a-Si37Se63 by r2SCAN+rVV10 (remark: a learned potential made the glass; its conductivities tend to be high) => κ_min (Cahill-Pohl, 300 K) 0.30 W m⁻¹ K⁻¹, high-temperature minimum thermal conductivity (Cahill model) 0.31 W m⁻¹ K⁻¹, compressional wave velocity 2.52 km s⁻¹, shear wave speed 1.45 km s⁻¹
a-Al0.68Mg0.23B0.09O1.206N0.119 by r2SCAN+rVV10 (remark: a learned potential made the glass) => κ_min (Cahill-Pohl, 300 K) 1.4 W m⁻¹ K⁻¹, high-temperature minimum thermal conductivity (Cahill model) 1.8 W m⁻¹ K⁻¹, compressional wave velocity 7.79 km s⁻¹, shear wave speed 4.26 km s⁻¹
a-Si0.75Zr0.25O0.633N0.911 by r2SCAN+rVV10 (remark: a learned potential made the glass) => κ_min (Cahill-Pohl, 300 K) 1.3 W m⁻¹ K⁻¹, high-temperature minimum thermal conductivity (Cahill model) 1.6 W m⁻¹ K⁻¹, compressional wave velocity 7.41 km s⁻¹, shear wave speed 4.09 km s⁻¹
a-Ge48Te29Se23 by r2SCAN+rVV10 (remark: a learned potential made the glass; its conductivities tend to be high) => κ_min (Cahill-Pohl, 300 K) 0.33 W m⁻¹ K⁻¹, high-temperature minimum thermal conductivity (Cahill model) 0.34 W m⁻¹ K⁻¹, compressional wave velocity 2.66 km s⁻¹, shear wave speed 1.49 km s⁻¹
amorphous Ti67Nb17Ga9Zr7 oxide by r2SCAN+rVV10 (remark: a learned potential made the glass) => κ_min (Cahill-Pohl, 300 K) 1.1 W m⁻¹ K⁻¹, high-temperature minimum thermal conductivity (Cahill model) 1.3 W m⁻¹ K⁻¹, compressional wave velocity 6.12 km s⁻¹, shear wave speed 3.21 km s⁻¹
a-As21Ge21S58 by r2SCAN+rVV10 (remark: a learned potential made the glass; its conductivities tend to be high) => κ_min (Cahill-Pohl, 300 K) 0.35 W m⁻¹ K⁻¹, high-temperature minimum thermal conductivity (Cahill model) 0.36 W m⁻¹ K⁻¹, compressional wave velocity 2.75 km s⁻¹, shear wave speed 1.54 km s⁻¹
a-Li20Ta20O60 by r2SCAN+rVV10 (remark: a learned potential made the glass) => κ_min (Cahill-Pohl, 300 K) 0.84 W m⁻¹ K⁻¹, high-temperature minimum thermal conductivity (Cahill model) 0.91 W m⁻¹ K⁻¹, compressional wave velocity 4.10 km s⁻¹, shear wave speed 2.29 km s⁻¹
amorphous Hf59La24Al17 oxide by r2SCAN+rVV10 (remark: a learned potential made the glass) => κ_min (Cahill-Pohl, 300 K) 0.87 W m⁻¹ K⁻¹, high-temperature minimum thermal conductivity (Cahill model) 0.95 W m⁻¹ K⁻¹, compressional wave velocity 4.64 km s⁻¹, shear wave speed 2.48 km s⁻¹
amorphous Al50Si39Mg11 oxide by r2SCAN+rVV10 (remark: a learned potential made the glass) => κ_min (Cahill-Pohl, 300 K) 1.3 W m⁻¹ K⁻¹, high-temperature minimum thermal conductivity (Cahill model) 1.6 W m⁻¹ K⁻¹, compressional wave velocity 7.01 km s⁻¹, shear wave speed 3.90 km s⁻¹
amorphous Hf64Al36 oxide by r2SCAN+rVV10 (remark: a learned potential made the glass) => κ_min (Cahill-Pohl, 300 K) 1.0 W m⁻¹ K⁻¹, high-temperature minimum thermal conductivity (Cahill model) 1.1 W m⁻¹ K⁻¹, compressional wave velocity 5.11 km s⁻¹, shear wave speed 2.72 km s⁻¹
glassy Al29.7Mg11.2Ca7.8O27.2N24.1 by r2SCAN+rVV10 (remark: a learned potential made the glass) => κ_min (Cahill-Pohl, 300 K) 1.4 W m⁻¹ K⁻¹, high-temperature minimum thermal conductivity (Cahill model) 1.8 W m⁻¹ K⁻¹, compressional wave velocity 8.18 km s⁻¹, shear wave speed 4.51 km s⁻¹
a-Si79N14H7 (2.344 g/cm3) by r2SCAN+rVV10 (remark: a learned potential made the glass) => κ_min (Cahill-Pohl, 300 K) 1.1 W m⁻¹ K⁻¹, high-temperature minimum thermal conductivity (Cahill model) 1.4 W m⁻¹ K⁻¹, compressional wave velocity 7.71 km s⁻¹, shear wave speed 4.47 km s⁻¹
amorphous 56SnO2-23MgO-16ZnO-5WO3 (mol%) by r2SCAN+rVV10 (remark: a learned potential made the glass) => κ_min (Cahill-Pohl, 300 K) 0.98 W m⁻¹ K⁻¹, high-temperature minimum thermal conductivity (Cahill model) 1.1 W m⁻¹ K⁻¹, compressional wave velocity 5.26 km s⁻¹, shear wave speed 2.72 km s⁻¹
a-Si13C43N15H29 (1.940 g/cm3) by r2SCAN+rVV10 (remark: a learned potential made the glass) => κ_min (Cahill-Pohl, 300 K) 1.5 W m⁻¹ K⁻¹, high-temperature minimum thermal conductivity (Cahill model) 2.1 W m⁻¹ K⁻¹, compressional wave velocity 7.85 km s⁻¹, shear wave speed 4.50 km s⁻¹
amorphous Ge38Sb23Se39 by r2SCAN+rVV10 (remark: a learned potential made the glass; its conductivities tend to be high) => κ_min (Cahill-Pohl, 300 K) 0.34 W m⁻¹ K⁻¹, high-temperature minimum thermal conductivity (Cahill model) 0.35 W m⁻¹ K⁻¹, compressional wave velocity 2.77 km s⁻¹, shear wave speed 1.53 km s⁻¹
amorphous 58.7Ta2O5-28.6SiO2-12.7GeO2 (mol%) by r2SCAN+rVV10 (remark: a learned potential made the glass) => κ_min (Cahill-Pohl, 300 K) 0.76 W m⁻¹ K⁻¹, high-temperature minimum thermal conductivity (Cahill model) 0.82 W m⁻¹ K⁻¹, compressional wave velocity 4.05 km s⁻¹, shear wave speed 2.33 km s⁻¹